crystal  symmetry  method  remark  piezoelectric charge constant (d14) [pC/N]  piezoelectric charge constant (d36) [pC/N]
Zr2Pd2GaBi  I-42d  r2SCAN  signs depend on the cell's orientation  -3.1  -1.8